Computed values

KAg3Li4S4 (P-43m) by GGA-PBEsol → unit cell volume (Z = 1) 226.9 Å³
rhombohedral LuNaSe2 (R-3m, rhombohedral) by r²SCAN → unit cell volume (hexagonal axes) 294.5 Å³, number of formula units Z 3
HfNbSi (Ima2) by r²SCAN → unit cell volume (Z = 4) 207.7 Å³
tetragonal ordered Hf0.75Ti0.25O2 (I-42m, tetragonal) by GGA-PBE → unit cell volume (24 atoms) 263.3 Å³, volume per atom 10.97 Å³
LiRuBr6 (C2/m) by r²SCAN+rVV10 → volume of the unit cell 425.9 Å³, number of formula units Z 2
Te2MoO9 (P-3m1) by GGA-PBE → conventional cell volume 166.0 Å³, number of atoms in the cell 12
PdIn2 (Fm-3m) by PET-OMAD-S (machine-learned potential) → unit cell volume (12 atoms) 257.2 Å³
monoclinic Ca2CN2I2 (C2/m, monoclinic) by PET-OMAD-S (machine-learned potential) → cell volume V 346.6 Å³, number of formula units Z 2